Calculated properties

| Formula | Symmetry | Method | Orientationally averaged effective hole mass (harmonic average) [mₑ] |
|---|---|---|---|
| monoclinic Cd2PbRb2Te4 | C2/m, no. 12 | HLE17 | 0.882 |